PBE run on yttrium orthotantalate (YTaO4) (No. 115) finished: unit cell volume (6 atoms) = 70.09 Å³, volume per atom = 11.68 Å³
PBEsol run on titanium(IV) oxide (TiO2) (No. 137) finished: unit cell volume (Z = 2) = 57.87 Å³, volume per atom = 9.644 Å³
r2SCAN run on Ta3MoGe2C2 (No. 156) finished: unit cell volume = 111.4 Å³, number of formula units Z = 1, volume per atom = 13.92 Å³
r²SCAN+rVV10 run on rubidium yttrium fluoride Rb3YF6 (No. 206) finished: unit cell volume = 1759 Å³, number of formula units Z = 8
r2SCAN run on Mg3Pt2Al4 (C2/m) finished: unit cell volume = 305.0 Å³, number of atoms in the cell = 18, volume per atom = 16.94 Å³
r²SCAN0 run on SrSc7In7SnF48 (No. 1) finished: unit cell volume (Z = 1) = 1022 Å³
SevenNet-0 (machine-learned potential) run on N-phase sodium metaniobate finished: unit cell volume (hexagonal axes, Z = 6) = 377.3 Å³, volume per atom = 12.58 Å³
r2SCAN run on cadmium copper oxide CdCu3O4 (No. 223) finished: unit cell volume = 170.8 Å³, number of formula units Z = 2